First-principles data

MoFe$_3$Co intermetallic (space group P1)
functional: r²SCAN
remark: doubtful
unit cell volume (5 atoms): 61.70 Å³
volume per atom: 12.34 Å³

tavorite-type Fe(SO4)(OH) (space group C2/c)
functional: r²SCAN+U
unit cell volume: 351.0 Å³
number of atoms in the cell: 32
volume per atom: 10.97 Å³

hafnium gallium nitride Hf$_4$Ga$_2$N (space group P4/mmm)
functional: r²SCAN
unit cell volume (7 atoms): 120.0 Å³

Ca$_4$Ni$_{19}$In$_5$ intermetallic (space group Pm)
functional: GGA-PBE
unit cell volume: 417.5 Å³
number of formula units Z: 1
volume per atom: 14.91 Å³